Calculated properties

Calculations on Pd2Pt2Cu in R-3m, #166 with DFT (r2SCAN) yield an interband ε2 averaged over 800–2500 nm of 71.
With DFT (r2SCAN), we obtain for Sc2RhGeSi in C2/m an interband ε2 averaged over 800–2500 nm of 26.